Simulation summary

CaMg2Ni9 in R-3m
functional: r²SCAN + spin-orbit coupling
magneto-crystalline anisotropy energy density K<sub>MCA</sub>: 0.24 MJ/m³
magnetic anisotropy ΔE: 0.026 meV per magnetic atom
anisotropy field: 2.2 T
magnetic hardness parameter √(K/(μ₀M_s²)): 2.01
upper bound on (BH)_max: 15 kJ/m³
spin contribution to the magnetization: 0.27 T